Computed values

CoSb2O3Br2 [P-1] by r2SCAN+U+rVV10 -> volume of the unit cell 324.3 Å³, number of formula units Z 2
La4IrSe2S [P2/m] by r2SCAN+rVV10 -> unit cell volume (Z = 1) 219.8 Å³
monoclinic CuSbS2O8 [Pm, #6] by PET-MAD-S 1.6 (machine-learned potential) -> unit-cell volume (12 atoms) 155.2 Å³, volume per atom 12.93 Å³
monoclinic NaEu2Te3 [C2/c, #15] by r2SCAN+rVV10 -> unit cell volume 796.1 Å³, number of atoms in the cell 24, volume per atom 33.17 Å³
tetragonal Mg2SeF2 [I4_1/amd, #141] by HSE06 -> unit cell volume 362.2 Å³, number of atoms in the cell 20
rock-salt SrO [Fm-3m, #225] by r2SCAN0 -> cell volume (8 atoms) 135.5 Å³, volume per atom 16.94 Å³
hexagonal Ti5Sn3S [P6_3/mcm, #193] by r2SCAN -> cell volume V (18 atoms) 321.1 Å³, volume per atom 17.84 Å³
orthorhombic Fe2VO4(AsO4) [Amm2, #38] by r2SCAN+U -> unit cell volume (Z = 2) 283.7 Å³
tetragonal Sr4Sb2N [I4/mmm, #139] by PBEsol -> unit cell volume (Z = 2) 424.3 Å³, volume per atom 30.31 Å³
monoclinic TaOI2 [C2/m, #12] by r2SCAN+rVV10 -> unit-cell volume (Z = 4) 429.6 Å³, volume per atom 26.85 Å³
trigonal MgGe2SnTe5 [P3m1, #156] by rev-vdW-DF2 -> cell volume 256.3 Å³, number of atoms in the cell 9
orthorhombic MoNiPt [Imm2, #44] by r2SCAN -> volume of the conventional unit cell (6 atoms) 82.02 Å³
rhombohedral COTe [R3m, #160] by vdW-DF3-opt1 -> unit-cell volume (hexagonal axes, Z = 3) 230.0 Å³, volume per atom 25.56 Å³
monoclinic SnO2 [C2/m, #12] by PBEsol -> unit cell volume 231.7 Å³, number of formula units Z 6
LaIrGa3 [I4mm] by PET-OMat-S (machine-learned potential) -> volume of the conventional unit cell 203.1 Å³, number of formula units Z 2
rhombohedral CsGeCl3 [R3m, #160] by r2SCANh -> unit cell volume (hexagonal axes, 15 atoms) 491.1 Å³, volume per atom 32.74 Å³
monoclinic Ti7NiSi8 [Cm, #8] by MACE-MPA-0 (machine-learned potential) -> cell volume V 463.6 Å³, number of atoms in the cell 32
monoclinic SrCoS2O8 [C2/m, #12] by r2SCAN+rVV10 -> unit cell volume 304.6 Å³, number of atoms in the cell 24
hexagonal KBaSb [P6_3/mmc, #194] by HSE06 -> volume of the conventional unit cell (Z = 2) 234.2 Å³
ErSeI [Pmmn] by rVV10 (remark: not the ground state) -> unit-cell volume 207.6 Å³, number of atoms in the cell 6
rhombohedral Cd2Zn5STe6 [R3m, #160] by SevenNet-0+D3(BJ) (machine-learned potential) -> cell volume (hexagonal axes, 42 atoms) 1203 Å³
Pb3Ge12Si [R3m] by PET-MAD-S 1.6 (machine-learned potential) -> cell volume V (hexagonal axes, Z = 3) 1261 Å³
tetragonal BaTiO3 [I4/m, #87] by SevenNet-0 (machine-learned potential) -> unit cell volume (40 atoms) 636.4 Å³, volume per atom 15.91 Å³
CsBrF [I4/mmm] by HSE06 -> volume of the unit cell 379.6 Å³, number of atoms in the cell 12
cubic MoCu3 [Fm-3m, #225] by HSE06 -> unit cell volume (16 atoms) 203.6 Å³
orthorhombic SrCl2 [Pnnm, #58] by r2SCAN -> volume of the conventional unit cell 196.7 Å³, number of atoms in the cell 6
tetragonal KAg2PSe4 [I-42m, #121] by r2SCAN -> unit-cell volume 417.4 Å³, number of formula units Z 2
SrHfZn4Sb4 [P2/m] by PBEsol -> unit-cell volume (Z = 1) 231.0 Å³
orthorhombic InGa3As2Bi2 [Amm2, #38] by r2SCAN+D4 -> unit cell volume 453.0 Å³, number of atoms in the cell 16, volume per atom 28.31 Å³
Cs3Ti2CrF12 [Amm2] by PET-OMat-S (machine-learned potential) -> volume of the unit cell (36 atoms) 690.6 Å³
tetragonal GeO2 [I4_1/amd, #141] by rigid-ion Morse (force field) -> unit-cell volume (Z = 4) 122.3 Å³
trigonal ordered MoS0.5Se1.5 [P3m1, #156] by PBE+D3(BJ) -> unit cell volume (6 atoms) 114.5 Å³